- La2AgZn4Al3 (P-4m2): DFT-r2SCAN ε2^inter(3 eV) 12, ε2^inter(5 eV) 8.6
- Rh2Ga2Ge (P-3m1): DFT-PBEsol electronic density of states near the Fermi level (within about 0.2 eV) 0.522 states/eV per atom, arithmetic mean of the Voigt and Reuss shear moduli 48.10 GPa, isotropic Young's modulus in the Voigt–Reuss–Hill (VRH) scheme 131.0 GPa, single-crystal elastic constant C11 217.1 GPa, single-crystal elastic constant C12 118.9 GPa, single-crystal elastic constant C13 130.5 GPa